RhNaRb2I6 [#164] / TASK (remark: doubtful) / mh* (harmonic average over directions): 4.280 m_e
Ba2SnSe3F2 [Pnma] / r²SCAN+rVV10 / modulus of rigidity (G): 23.3 GPa / E: 59.4 GPa / ν: 0.27 / volumetric mass density: 5.48 g cm⁻³ / bulk modulus B: 43.2 GPa / universal anisotropy index A^U: 0.23
ordered Cs2PtSTe0.5Se0.5 [#8] / PET-OMat-S+D3(BJ) (machine-learned potential) / isotropic aggregate VS: 1.369 km/s / Debye temperature from elastic wave velocities: 144.5 K
50TiO2-36.4HfO2-13.6Y2O3 glass (mol%) / r²SCAN+rVV10 (remark: a learned potential made the glass; this method failed its lab check; its conductivities tend to be low) / vibrational thermal conductivity at 100 K in the Allen–Feldman model: 0.427 W/(m·K) / vibrational thermal conductivity at 150 K in the Allen–Feldman model: 0.611 W/(m·K) / vibrational thermal conductivity at 200 K in the Allen–Feldman model: 0.749 W/(m·K) / vibrational thermal conductivity at 250 K in the Allen–Feldman model: 0.848 W/(m·K) / vibrational thermal conductivity at 400 K in the Allen–Feldman model: 1.01 W/(m·K) / vibrational thermal conductivity at 500 K in the Allen–Feldman model: 1.06 W/(m·K)
calcite-type scandium borate, Be dopant on a B site (Be(B)) / r²SCAN with HSE06 band edges (remark: further charges may be stable) / PL band width W(300 K) for electron capture by the 0 state: 0.78 eV
Pt4Si [#129], neutral H in an interstitial position (H(i)), 40-atom cell, Si-rich / DFT (PBEsol) / defect formation energy: 0.14 eV
W5Nb5Ta2 [#12] / r2SCAN meta-GGA / bulk modulus B0: 230 GPa
Cr2ScK3S6 [#12] / r2SCAN meta-GGA / formation enthalpy: -1.50 eV atom⁻¹
FeMg3Si2O8 [#26] / r²SCAN+U / ω_max: 1059 cm⁻¹ / highest zone-center longitudinal optical phonon frequency: 1059 cm⁻¹ / average phonon frequency: 454 cm⁻¹ / equivalent Debye temperature for the first phonon frequency moment: 871 K / largest frequency gap in the phonon band structure: 184 cm⁻¹ / energy of zero-point lattice vibrations: 84.5 meV atom⁻¹
Al4CoU [#189], neutral Al monovacancy (V(Al)), site 3f at 0.74 0 0, Al-rich / r2SCAN meta-GGA / defect formation energy: 1.56 eV
PuLi4O4 [#12] / r2SCAN meta-GGA / effective hole mass along a direction tilted 12° from the normal to the a–b plane: 9.0 m_e / m*h,b: 46 m_e
VPO4·H2O [#15] / r²SCAN+U / total magnetic moment per atom: 0.22 μB per atom
Zn2PtNi [#59] / r2SCAN meta-GGA / Re(ε) at 633 nm: -3.2 / optical dielectric constant (imaginary part, 633 nm): 18
SnTi4O10 [#2] / r2SCAN meta-GGA / elastic constant C45: 0.6 GPa / elastic constant C46: 5.0 GPa / elastic constant C56: 17.4 GPa
MnSb2F12 [#2] / r²SCAN+U+rVV10 / F_vib(50 K): 56 meV atom⁻¹ / F_vib(100 K): 53 meV atom⁻¹ / F_vib(200 K): 40 meV atom⁻¹ / F_vib(298 K): 18 meV atom⁻¹ / F_vib(600 K): -87 meV atom⁻¹ / F_vib(1000 K): -282 meV atom⁻¹
La6Au2N [P21/c], neutral N vacancy / r2SCAN meta-GGA / M_tot(with vacancy) − M_tot(pristine): -2.01 μ_B